DFT results

When NaLa(CO3)2 (Pmc21) is calculated with r2SCAN meta-GGA, the effective e_33 along the optimum direction is 0.12 C m⁻², the maximum longitudinal piezoelectric strain coefficient is 1.5 pC/N, the maximum shear piezoelectric response d_shear is 3.0 pC/N, the hydrostatic piezoelectric strain coefficient (magnitude) is 0.2 pC/N, the maximum longitudinal piezoelectric voltage coefficient g_33* is 21.7 mV m/N and the maximum thickness-mode electromechanical coupling coefficient k_t² is 0.1 %.

When PtSnSe (P213, #198) is calculated with r2SCAN meta-GGA, the effective e_33 along the optimum direction is 0.06 C m⁻², the maximum longitudinal piezoelectric strain coefficient is 0.5 pC/N, the maximum shear piezoelectric response d_shear is 0.9 pC/N, the hydrostatic piezoelectric strain coefficient (magnitude) is 0.0 pC/N, the maximum longitudinal piezoelectric voltage coefficient g_33* is 2.0 mV m/N and the maximum thickness-mode electromechanical coupling coefficient k_t² is 0.0 %.

When Na2MgSiO4 (Pc, #7) is calculated with r2SCAN meta-GGA, the effective e_33 along the optimum direction is 0.83 C m⁻², the maximum longitudinal piezoelectric strain coefficient is 11.0 pC/N, the maximum shear piezoelectric response d_shear is 17.4 pC/N, the hydrostatic piezoelectric strain coefficient (magnitude) is 1.7 pC/N, the maximum longitudinal piezoelectric voltage coefficient g_33* is 170 mV m/N and the maximum thickness-mode electromechanical coupling coefficient k_t² is 9.5 %.

We ran r2SCAN meta-GGA on AuSiAs (C2, #5) and found that its effective e_33 along the optimum direction is 0.40 C m⁻², its maximum longitudinal piezoelectric strain coefficient is 3.8 pC/N, its maximum shear piezoelectric response d_shear is 10.9 pC/N, its hydrostatic piezoelectric strain coefficient (magnitude) is 0.0 pC/N, its maximum longitudinal piezoelectric voltage coefficient g_33* is 17.8 mV m/N and its maximum thickness-mode electromechanical coupling coefficient k_t² is 0.3 %.

We ran r2SCAN meta-GGA on MgZnS2 (R3m, #160) and found that its effective e_33 along the optimum direction is 0.25 C m⁻², its maximum longitudinal piezoelectric strain coefficient is 3.4 pC/N, its maximum shear piezoelectric response d_shear is 6.4 pC/N, its hydrostatic piezoelectric strain coefficient (magnitude) is 0.0 pC/N, its maximum longitudinal piezoelectric voltage coefficient g_33* is 50.0 mV m/N and its maximum thickness-mode electromechanical coupling coefficient k_t² is 0.8 %.

When Ca(OH)Cl (P63mc, #186) is calculated with r2SCAN meta-GGA, the effective e_33 along the optimum direction is 0.86 C m⁻², the maximum longitudinal piezoelectric strain coefficient is 22.9 pC/N, the maximum shear piezoelectric response d_shear is 21.8 pC/N, the hydrostatic piezoelectric strain coefficient (magnitude) is 8.4 pC/N, the maximum longitudinal piezoelectric voltage coefficient g_33* is 296 mV m/N and the maximum thickness-mode electromechanical coupling coefficient k_t² is 19.3 %.

When CaTiTeO6 (P312) is calculated with r2SCAN meta-GGA, the effective e_33 along the optimum direction is 0.10 C m⁻², the maximum longitudinal piezoelectric strain coefficient is 1.2 pC/N, the maximum shear piezoelectric response d_shear is 3.8 pC/N, the hydrostatic piezoelectric strain coefficient (magnitude) is 0.0 pC/N, the maximum longitudinal piezoelectric voltage coefficient g_33* is 8.2 mV m/N and the maximum thickness-mode electromechanical coupling coefficient k_t² is 0.0 %.

When LiMnO4·3H2O (P63mc) is calculated with r2SCAN+rVV10 and r2SCAN, the effective e_33 along the optimum direction is 0.04 C m⁻², the maximum longitudinal piezoelectric strain coefficient is 1.5 pC/N, the maximum shear piezoelectric response d_shear is 4.6 pC/N, the maximum longitudinal piezoelectric voltage coefficient g_33* is 28.3 mV m/N, the maximum thickness-mode electromechanical coupling coefficient k_t² is 0.1 % and the maximum squared thickness-shear coupling factor is 0.5 %.